{"compound": "orthorhombic LaIr2Ga5", "space_group": "Immm, No. 71", "method": "DFT (r2SCAN)", "DOS at the Fermi level (SOC included) [per eV per atom]": 0.39}
{"compound": "HfZr3Pd12", "space_group": "P4/mmm", "method": "DFT (r2SCAN)", "DOS at the Fermi level (SOC included) [per eV per atom]": 0.24}
{"compound": "tetragonal Ti4RhIr", "space_group": "P4/mmm, No. 123", "method": "DFT (r2SCAN)", "DOS at the Fermi level (SOC included) [per eV per atom]": 0.38, "cohesive energy including spin-orbit coupling [eV/atom]": 5.76}
{"compound": "tetragonal Sr2Ir4SbAs3", "space_group": "P-4m2, No. 115", "method": "DFT (r2SCAN)", "DOS at the Fermi level (SOC included) [per eV per atom]": 0.43}
{"compound": "rhombohedral Sr3MgIr8", "space_group": "R3m, No. 160", "method": "DFT (r2SCAN)", "DOS at the Fermi level (SOC included) [per eV per atom]": 0.97}
{"compound": "MnAg3Au4", "space_group": "I4/mmm", "method": "DFT (r2SCAN)", "DOS at the Fermi level (SOC included) [per eV per atom]": 0.29}
{"compound": "rhombohedral Ca2Au15Sn2", "space_group": "R-3m, No. 166", "method": "DFT (r2SCAN)", "DOS at the Fermi level (SOC included) [per eV per atom]": 0.35}
{"compound": "tetragonal ThFe2Si2", "space_group": "I4/mmm, No. 139", "method": "DFT (r2SCAN)", "DOS at the Fermi level (SOC included) [per eV per atom]": 0.48}
{"compound": "Tl2ScSnSe4", "space_group": "P2/m", "method": "r²SCAN+rVV10", "DOS at the Fermi level (SOC included) [per eV per atom]": 0.33}
{"compound": "orthorhombic CaIrGe", "space_group": "Pnma, No. 62", "method": "DFT (r2SCAN)", "DOS at the Fermi level (SOC included) [per eV per atom]": 0.47}
{"compound": "Hf9Mo4Ge", "space_group": "P63/mmc", "method": "DFT (r2SCAN)", "DOS at the Fermi level (SOC included) [per eV per atom]": 0.57}
{"compound": "orthorhombic V3Rh3Pt2", "space_group": "Pmmm, No. 47", "method": "DFT (r2SCAN)", "DOS at the Fermi level (SOC included) [per eV per atom]": 0.78, "cohesive energy including spin-orbit coupling [eV/atom]": 5.51}
{"compound": "cubic Mg2IrPt", "space_group": "Fm-3m, No. 225", "method": "DFT (r2SCAN)", "DOS at the Fermi level (SOC included) [per eV per atom]": 0.30, "cohesive energy including spin-orbit coupling [eV/atom]": 4.33}
{"compound": "tetragonal FeNi12Sb3", "space_group": "P4/mmm, No. 123", "method": "DFT (r2SCAN)", "DOS at the Fermi level (SOC included) [per eV per atom]": 0.88}
{"compound": "tetragonal BaPt2Si4", "space_group": "I4/mmm, No. 139", "method": "DFT (r2SCAN)", "DOS at the Fermi level (SOC included) [per eV per atom]": 0.45}
{"compound": "cubic CuAgAuIn", "space_group": "F-43m, No. 216", "method": "DFT (r2SCAN)", "DOS at the Fermi level (SOC included) [per eV per atom]": 0.26}
{"compound": "orthorhombic Mg5Au2Sn2", "space_group": "Cmce, No. 64", "method": "DFT (r2SCAN)", "DOS at the Fermi level (SOC included) [per eV per atom]": 0.30}
{"compound": "orthorhombic CsAuAmSe3", "space_group": "Cmcm, No. 63", "method": "r²SCAN+rVV10", "DOS at the Fermi level (SOC included) [per eV per atom]": 0.41}
{"compound": "orthorhombic Mg3Au2Ga", "space_group": "Immm, No. 71", "method": "DFT (r2SCAN)", "DOS at the Fermi level (SOC included) [per eV per atom]": 0.32}
{"compound": "cubic V6IrSb", "space_group": "Pm-3, No. 200", "method": "DFT (r2SCAN)", "DOS at the Fermi level (SOC included) [per eV per atom]": 0.98}
{"compound": "Sr3OsN3", "space_group": "Cmcm", "method": "DFT (r2SCAN)", "DOS at the Fermi level (SOC included) [per eV per atom]": 0.16}
{"compound": "tetragonal GdScSb", "space_group": "P4/nmm, No. 129", "method": "r²SCAN+rVV10", "DOS at the Fermi level (SOC included) [per eV per atom]": 0.52}
{"compound": "Hf2ReRh", "space_group": "Fm-3m", "method": "DFT (r2SCAN)", "DOS at the Fermi level (SOC included) [per eV per atom]": 0.20}
{"compound": "rhombohedral Ba6PtAu2Zn", "space_group": "R3, No. 146", "method": "DFT (r2SCAN)", "DOS at the Fermi level (SOC included) [per eV per atom]": 0.66}
{"compound": "hexagonal CePdTl", "space_group": "P-62m, No. 189", "method": "DFT (r2SCAN)", "DOS at the Fermi level (SOC included) [per eV per atom]": 1.25}
{"compound": "cubic MgNiIrGa", "space_group": "F-43m, No. 216", "method": "DFT (r2SCAN)", "DOS at the Fermi level (SOC included) [per eV per atom]": 0.34}
{"compound": "orthorhombic Zr2CoAu", "space_group": "Amm2, No. 38", "method": "DFT (r2SCAN)", "DOS at the Fermi level (SOC included) [per eV per atom]": 0.41}
{"compound": "tetragonal Sc3Pd12Sn", "space_group": "P4/mmm, No. 123", "method": "DFT (r2SCAN)", "DOS at the Fermi level (SOC included) [per eV per atom]": 0.53}
{"compound": "Ca2HfZrP4", "space_group": "P2/m", "method": "DFT (r2SCAN)", "DOS at the Fermi level (SOC included) [per eV per atom]": 0.11, "cohesive energy including spin-orbit coupling [eV/atom]": 5.13}
{"compound": "tetragonal Mg2Ir", "space_group": "I4/mmm, No. 139", "method": "DFT (r2SCAN)", "DOS at the Fermi level (SOC included) [per eV per atom]": 0.30, "cohesive energy including spin-orbit coupling [eV/atom]": 3.60}
{"compound": "tetragonal BaZn2InSn", "space_group": "P4/nmm, No. 129", "method": "DFT (r2SCAN)", "DOS at the Fermi level (SOC included) [per eV per atom]": 0.34}
{"compound": "hexagonal Zr5AgSb3", "space_group": "P6_3/mcm, No. 193", "method": "DFT (r2SCAN)", "DOS at the Fermi level (SOC included) [per eV per atom]": 0.49}